crystal; space group; case; functional; remark; result
Mg4ZnSe5; R3m; -; r2SCAN+rVV10; -; r2SCAN-BTE phonon thermal conductivity at 300 K, maximised over all directions 15.03 W m-1 K-1
rhombohedral Y2GaTe; #166; temperature: 300; r²SCAN; "without scattering by electrons; metallic, and in good metals electrons carry most of the heat; the lattice part leaves out scattering by electrons, so may be too high"; "r2SCAN-BTE phonon thermal conductivity at 300 K, maximised over all directions 10.25 W m-1 K-1; isotopically pure average lattice thermal conductivity at 300 K (r2SCAN, BTE) 9.00 W m-1 K-1; κ_lat along the a axis at 300 K from the phonon Boltzmann equation in r2SCAN 8.22 W m-1 K-1; lattice thermal conductivity along the b axis at 300 K (BTE, r2SCAN) 8.22 W m-1 K-1; c-axis lattice thermal conductivity at 300 K from the Boltzmann transport equation with r2SCAN 10.25 W m-1 K-1"
orthorhombic Hf2TiO6; #60; temperature: 300; r²SCAN; -; "r2SCAN-BTE phonon thermal conductivity at 300 K, maximised over all directions 4.48 W m-1 K-1; isotopically pure average lattice thermal conductivity at 300 K (r2SCAN, BTE) 3.88 W m-1 K-1; Γ_4ph/Γ_total of heat-carrying phonons at 300 K (r2SCAN, BTE) 4.0 %; r2SCAN BTE mean free path Λ50 at 50% thermal conductivity accumulation at 300 K 21.2 nm; κ_lat along the a axis at 300 K from the phonon Boltzmann equation in r2SCAN 4.42 W m-1 K-1; lattice thermal conductivity along the b axis at 300 K (BTE, r2SCAN) 2.61 W m-1 K-1"
orthorhombic inverse perovskite Ca3SiO; #62; -; r²SCAN; -; r2SCAN-BTE phonon thermal conductivity at 300 K, maximised over all directions 3.65 W m-1 K-1
triclinic ZnAuGaS3; #1; -; r2SCAN+rVV10; -; r2SCAN-BTE phonon thermal conductivity at 300 K, maximised over all directions 1.52 W m-1 K-1
cubic Ra2YBiO6; #225; temperature: 300; r²SCAN; -; "r2SCAN-BTE phonon thermal conductivity at 300 K, maximised over all directions 3.80 W m-1 K-1; isotopically pure average lattice thermal conductivity at 300 K (r2SCAN, BTE) 3.80 W m-1 K-1; Γ_4ph/Γ_total of heat-carrying phonons at 300 K (r2SCAN, BTE) 16.2 %; r2SCAN BTE mean free path Λ50 at 50% thermal conductivity accumulation at 300 K 9.6 nm; κ_lat along the a axis at 300 K from the phonon Boltzmann equation in r2SCAN 3.80 W m-1 K-1; lattice thermal conductivity along the b axis at 300 K (BTE, r2SCAN) 3.80 W m-1 K-1"
trigonal Sc2TeS2; #164; -; r2SCAN+rVV10; -; r2SCAN-BTE phonon thermal conductivity at 300 K, maximised over all directions 8.12 W m-1 K-1